According to r²SCAN+rVV10, C13H13N3O in Pc, monoclinic has a field gradient Vzz (O) of -14.1 ×10²¹ V/m², a field gradient's asymmetry (O) of 0.45, a quadrupole coupling size (O) of 8.73 MHz and a highest NQR line (O) of 2.53 MHz.

At the r²SCAN+rVV10 level, La4AsPTe2 in P2/m, monoclinic shows a field gradient Vzz (As) of 0.97 ×10²¹ V/m², a field gradient's asymmetry (As) of 0.10, a quadrupole coupling size (As) of 7.28 MHz, a highest NQR line (As) of 3.65 MHz, a field gradient Vzz (P) of 0.38 ×10²¹ V/m² and a field gradient's asymmetry (P) of 0.09.

At the r²SCAN+rVV10 level, Rb2FeTe2 in Ibam, orthorhombic shows a field gradient Vzz (Rb) of -1.72 ×10²¹ V/m², a field gradient's asymmetry (Rb) of 0.04, a quadrupole coupling size (Rb) of 5.55 MHz, a highest NQR line (Rb) of 2.77 MHz, a field gradient Vzz (Fe) of -0.68 ×10²¹ V/m² and a field gradient's asymmetry (Fe) of 0.55.

At the r2SCAN level, Sc2Mn3Si in P63/mmc shows a field gradient Vzz (Sc) of -1.44 ×10²¹ V/m², a field gradient's asymmetry (Sc) of 0.90, a quadrupole coupling size (Sc) of 7.68 MHz, a highest NQR line (Sc) of 1.50 MHz, a field gradient Vzz (Mn) of 3.40 ×10²¹ V/m² and a field gradient's asymmetry (Mn) of 0.82.

At the r2SCAN level, La6ScZn5 in Cmmm, orthorhombic shows a field gradient Vzz (Sc) of 1.11 ×10²¹ V/m², a field gradient's asymmetry (Sc) of 0.19, a quadrupole coupling size (Sc) of 5.91 MHz and a highest NQR line (Sc) of 1.26 MHz.

At the r²SCAN+U level, Mg30ZnCoO32 in P4/mmm, tetragonal shows a field gradient Vzz (Zn) of -0.33 ×10²¹ V/m², a field gradient's asymmetry (Zn) of 0.16, a quadrupole coupling size (Zn) of 0.981 MHz, a highest NQR line (Zn) of 0.293 MHz, a field gradient Vzz (Co) of 10.6 ×10²¹ V/m² and a field gradient's asymmetry (Co) of 0.12.

At the r2SCAN level, Fe3Co2 in R-3m, rhombohedral shows a field gradient Vzz (Co) of 0.90 ×10²¹ V/m², a field gradient's asymmetry (Co) of 0.00, a quadrupole coupling size (Co) of 9.17 MHz and a highest NQR line (Co) of 1.96 MHz.

At the r2SCAN level, PaCoAu in Cmcm, orthorhombic shows a field gradient Vzz (Co) of -7.88 ×10²¹ V/m², a field gradient's asymmetry (Co) of 0.73, a quadrupole coupling size (Co) of 80.0 MHz and a highest NQR line (Co) of 16.2 MHz.

According to r2SCAN, Zr4PN3 in P63/mmc, hexagonal has a field gradient Vzz (P) of -0.08 ×10²¹ V/m² and a field gradient's asymmetry (P) of 0.00.

At the r2SCAN level, SrZnOS in Pca21, orthorhombic shows a field gradient Vzz (S) of 4.76 ×10²¹ V/m², a field gradient's asymmetry (S) of 0.41, a quadrupole coupling size (S) of 7.98 MHz and a highest NQR line (S) of 4.10 MHz.

At the r2SCAN level, CaPd7 in Fm-3m, cubic shows a field gradient Vzz (Ca) of 0.00 ×10²¹ V/m².

According to r2SCAN, PbSc2NpO8 in Cmmm, orthorhombic has a field gradient Vzz (Pb) of -32.3 ×10²¹ V/m², a field gradient's asymmetry (Pb) of 0.55, a field gradient Vzz (Sc) of 2.69 ×10²¹ V/m², a field gradient's asymmetry (Sc) of 0.44, a quadrupole coupling size (Sc) of 14.3 MHz and a highest NQR line (Sc) of 3.01 MHz.

According to r2SCAN, AgAl2O2(PO4) in C2/c, monoclinic has a field gradient Vzz (Ag) of -6.39 ×10²¹ V/m², a field gradient's asymmetry (Ag) of 0.86, a field gradient Vzz (Al) of -1.79 ×10²¹ V/m², a field gradient's asymmetry (Al) of 0.54, a quadrupole coupling size (Al) of 6.34 MHz and a highest NQR line (Al) of 1.81 MHz.

At the r2SCAN level, Ti4AuC2 in Cmcm, orthorhombic shows a field gradient Vzz (C) of -0.22 ×10²¹ V/m² and a field gradient's asymmetry (C) of 0.29.

According to r2SCAN, TiNi3Pt4 in I4/mmm has a field gradient Vzz (Ti) of -2.25 ×10²¹ V/m², a field gradient's asymmetry (Ti) of 0.00, a quadrupole coupling size (Ti) of 13.4 MHz and a highest NQR line (Ti) of 2.88 MHz.

According to r2SCAN, La2MgRuO6 in R-3, rhombohedral has a field gradient Vzz (O) of 5.09 ×10²¹ V/m², a field gradient's asymmetry (O) of 0.24, a quadrupole coupling size (O) of 3.15 MHz and a highest NQR line (O) of 0.934 MHz.